Calculated properties

r2SCAN predicts that ScMg4Pt15 (P4/mmm) has a ħω_p of 5.19 eV, a Fermi velocity v$_{F}$ (rms) of 4.22 ×10⁵ m/s, a λ × ρ$_{0}$ of 8.81 ×10⁻¹⁶ Ω m², a plasma frequency along the direction where it is lowest of 4.25 eV, a largest principal plasma frequency of 5.59 eV and a resistivity scaling figure of merit ρλ for the best axis of 7.54 ×10⁻¹⁶ Ω m².
r2SCAN gives BaCaF$_{2}$Br$_{2}$ (P4mm) a frequency of the lowest Γ-point optical mode (negative values denote imaginary frequencies) of 76.69 cm-1.
r2SCAN predicts that neutral $\mathrm{V_{Si}}$ in langasite-type Ca$_{3}$Ga$_{3}$TaSi$_{2}$O$_{14}$ (μ_Si at the Si-rich limit) has a total magnetic moment change ΔM of 0.0 μ_B.
r2SCAN predicts that Y$_{2}$MgSe$_{3}$ (I4/mmm) has a N_4d(E$_{F}$) of Y in states/(eV·Y atom) of 0.65 and a N_4p(E$_{F}$) of Se in states/(eV·Se atom) of 0.058.
r2SCAN predicts that CdI2-type HfS$_{2}$ has a single-axis r.m.s. amplitude of vibration of S at 0 K of 4.8 pm, a single-axis r.m.s. amplitude of vibration of S at 300 K of 9.2 pm, a single-axis r.m.s. amplitude of vibration of Hf at 0 K of 3.5 pm and a single-axis r.m.s. amplitude of vibration of Hf at 300 K of 9.7 pm.
r2SCAN gives LaPt$_{2}$Cu$_{3}$ (Cmmm) an intensity reflection coefficient at 450 nm of 55 %, an intensity reflection coefficient at 550 nm of 62 %, an intensity reflection coefficient at 633 nm of 61 % and an intensity reflection coefficient at 650 nm of 61 %.
r2SCAN+rVV10 gives C$_{8}$H$_{8}$Cl$_{2}$N$_{4}$ (P$\bar{1}$) a mean Bader charge on carbon atoms of 0.63 e, a mean Bader charge on hydrogen atoms of 0.05 e, a mean Bader charge on nitrogen atoms of -1.26 e and a mean Bader charge on chlorine atoms of -0.20 e.
HSE06 predicts that Al on Mg's site next to Sc on Mg's site in MgO (Fm-3m) (remark: at or just beyond a band edge in HSE06) has a donor level (+/0) above E$_{v}$ of 6.78 eV and a donor level (+/0) below E$_{c}$ of -0.24 eV.
r2SCAN predicts that Ca$_{5}$Si$_{2}$N$_{6}$ (C2/c) has a specific heat capacity at constant volume c$_{V}$ (T = 298 K) of 0.700 J/g·K.
r2SCAN with HSE06 band edges predicts that $\mathrm{N_{O}}$ in Ca$_{2}$SnO$_{4}$ (Pbam) (at (0.23, 0.05, 0), Wyckoff 4g, synthesis conditions most conducive to this defect) has a ΔH$_{f}$ (E$_{F}$ = E$_{VBM}$ + E$_{g}$/2) of 2.94 eV.
r2SCAN gives Ra2Cu(PO4)2 (C2/m) a formation energy from the elements of -2.63 eV atom⁻¹.
r2SCAN+rVV10 gives P3121 IrGe4(10-10) on P6/mmm NdGa2(10-11) a work of separation (WoS) of 2.01 J/m2, a shortest interfacial contact distance of 2.52 Å and a contact potential V$_{c}$ of 0.73 eV.
r2SCAN gives LaBS$_{3}$ (P2$_{1}$/m) an energy above hull (E$_{hull}$) of 66 meV per atom, a cohesion energy of 5.29 eV atom⁻¹ and a density of 3.71 g cm⁻³.
r2SCAN+rVV10 predicts that Ba$_{2}$PdH$_{4}$ (Pnma) has a density of 5.51 g cm⁻³, a decomposition energy ΔE$_{d}$ (compound minus competing phases) of -16 meV per atom and a cohesion energy of 3.25 eV atom⁻¹.
r2SCAN predicts that the Pt$_{2}$CuZn (001) surface (I4/mmm) (top layer CuZn, then 2 Pt) has an electron work function of 4.06 eV.
r2SCAN predicts that Ni5RuPt4 (P4/mmm) has a Ni 3d orbital occupancy per atom of 8.7, a barycentre of the filled part of the Ni 3d band referenced to the Fermi energy of -2.03 eV, a Ru 4d orbital occupancy per atom of 7.2, a barycentre of the filled part of the Ru 4d band referenced to the Fermi energy of -3.18 eV, a Pt 5d orbital occupancy per atom of 9.0 and a barycentre of the filled part of the Pt 5d band referenced to the Fermi energy of -3.76 eV.
r2SCAN+rVV10 gives sylvite (KCl) (at a temperature of 300 K) a frequency at 50% cumulative lattice thermal conductivity for 100 nm grains of 83 cm-1 and a frequency at 90% cumulative lattice thermal conductivity for 100 nm grains of 137 cm-1.
HSE06 predicts that Sr$_{3}$CoPtO$_{6}$ (C2/c) has a calculated band-gap energy of 4.06 eV.
HSE06 gives the CaMg$_{4}$Pd$_{2}$ (001) surface (P4$_{2}$/mnm) (6.6 Å thin film) (remark: doubtful: it includes the strain energy of another functional's geometry) a surface energy γ of 0.90 J/m2.
r2SCAN gives Sr$_{2}$Mg$_{6}$IrPt (Fm$\bar{3}$m) a density of 4.49 g cm⁻³.
MACE-MPA-0 (machine-learned potential) gives TiCu$_{4}$Al$_{3}$ (I4/mmm) a frequency of the lowest Γ-point optical mode (negative values denote imaginary frequencies) of 107.2 cm-1.
r2SCAN predicts that SrMgCu$_{4}$ (F$\bar{4}$3m) has a volume of 16.5 Å^3/atom.
r2SCAN predicts that Ba$_{3}$Sn$_{2}$Ge$_{4}$ (C2/m) has a colour parameter L* of 74, a CIELAB a* (+ red, − green) of 1, a yellowness (b*) of -2 and a metric chroma C*$_{ab}$ of 2.
r2SCAN with HSE06 band edges predicts that interstitial Li in Rb2PdF6 (Fm-3m) (in the growth that favours it most) (remark: further charges may be stable; Its formation energy is below zero at every Fermi level, so either the crystal takes up this defect in bulk, or a competing phase that would limit it isn't listed) has a ΔH$_{f}$ (E$_{F}$ = E$_{VBM}$ + E$_{g}$/2) of -0.69 eV.